Calculated properties

Compound & Space group & Method & Result \\
\hline
CsScO2 & R-3m, No. 166 & SevenNet-0 (machine-learned potential) & cell volume V (hexagonal axes) 198.8 Å³; number of atoms in the cell 12 \\
K2NiH6 & Fm-3m, No. 225 & r²SCAN & conventional cell volume 497.5 Å³; number of formula units Z 4 \\
Sn3NO4F3 & R3, No. 146 & PBEsol & cell volume (hexagonal axes, Z = 3) 549.6 Å³ \\
SrZnSi2 & Pnma, No. 62 & r²SCAN & volume of the conventional unit cell 656.3 Å³; number of atoms in the cell 32; volume per atom 20.51 Å³ \\
MgZnCdHgSe4 & Pm, No. 6 & PBE & unit-cell volume 221.0 Å³; number of atoms in the cell 8; volume per atom 27.62 Å³ \\
C18H8Cl2F3N5O2 & P-1 & r2SCAN+rVV10 & volume of the conventional unit cell (Z = 2) 886.2 Å³; volume per atom 11.66 Å³ \\
La3ScAg4 & Im-3m, No. 229 & PET-OMat-S (machine-learned potential) & cell volume (16 atoms) 420.4 Å³; volume per atom 26.27 Å³ \\
La3NbO7 & Cmcm, No. 63 & r2SCAN+D3(BJ)-ATM & unit cell volume 654.0 Å³; number of atoms in the cell 44 \\
Ta2PtAl3 & P6_3/mmc, No. 194 & r²SCAN & volume of the unit cell 184.7 Å³; number of formula units Z 2; volume per atom 15.39 Å³ \\
Al3VO7 & R3m, No. 160 & HSE06 & cell volume (hexagonal axes) 360.3 Å³; number of atoms in the cell 33 \\
Ge3As2Te6 & Cm & rev-vdW-DF2 & unit cell volume (22 atoms) 628.3 Å³; volume per atom 28.56 Å³ \\
Ca3LuGeSi5 & Amm2, No. 38 & r²SCAN & conventional cell volume 419.8 Å³; number of formula units Z 2; volume per atom 20.99 Å³ \\
zinc-blende GaN & - & PBEsol & unit cell volume 91.03 Å³; number of atoms in the cell 8 \\
CsRb2ScP2O8 & P-3m1 & r²SCAN & unit-cell volume 217.0 Å³; number of atoms in the cell 14 \\
SrCuO2 & P42/mmc & HSE06 & unit cell volume (8 atoms) 109.5 Å³; volume per atom 13.69 Å³ \\
ZnCd2S2Te & Cm, No. 8 & Stillinger-Weber (force field) & cell volume (Z = 2) 309.2 Å³; volume per atom 25.77 Å³ \\
Hf2TaMn3 & R-3m & PBEsol & volume of the unit cell (hexagonal axes, 18 atoms) 271.0 Å³ \\
ZrTi3O8 & P-4m2, No. 115 & PET-MAD-S 1.6 (machine-learned potential) & volume of the unit cell 145.1 Å³; number of formula units Z 1 \\
BaLaZr3Os2SnS & I4/mmm & r²SCAN & unit cell volume 906.1 Å³; number of formula units Z 4; volume per atom 25.17 Å³ \\
AgAlTeS & Cc, No. 9 & r2SCAN+rVV10 & unit-cell volume (Z = 4) 403.7 Å³; volume per atom 25.23 Å³ \\
Ba2Ru & P-3m1 & PBE & volume of the conventional unit cell (3 atoms) 124.8 Å³; volume per atom 41.59 Å³ \\
IrNiFe2Ag3 & Cm, No. 8 & SevenNet-l3i5 (machine-learned potential) & unit cell volume (14 atoms) 208.6 Å³ \\
Li3Mg3Ag2 & Amm2, No. 38 & PBEsol & unit cell volume 288.3 Å³; number of formula units Z 2 \\
In2SnF4 & I4/mmm, No. 139 & r2SCAN+rVV10 & unit cell volume (Z = 2) 251.4 Å³; volume per atom 17.96 Å³ \\